Ag3TaS4 (P-43m), Ta on Ag's site; DD-RSH-CAM; transition level above valence band (+2/+1): 0.35 eV; transition level below conduction band (+2/+1): 3.38 eV; transition level above valence band (+1/0): 1.41 eV; transition level below conduction band (+1/0): 2.31 eV; transition level above valence band (0/-1): 3.29 eV; transition level below conduction band (0/-1): 0.43 eV
monoclinic Cs₃Lu₂Ge₃TaTeO₁₆ (#8); r2SCANh; computed least direct gap: 4.97 eV; density: 4.59 g/cm³; energy above competing phases: 22 meV/atom
α-KrF2 (I4/mmm), at 8 GPa; DFT-LDA (remark: without LO-TO splitting); highest zone-center phonon frequency: 529 cm⁻¹
tetragonal CsNa₂PSe₄ (#121); r2SCAN+rVV10; field gradient Vzz (Cs): -3.47 ×10²¹ V/m²; field gradient's asymmetry (Cs): 0.00; quadrupole coupling size (Cs): 0.288 MHz; highest NQR line (Cs): 0.062 MHz; field gradient Vzz (Na): 1.09 ×10²¹ V/m²; field gradient's asymmetry (Na): 0.00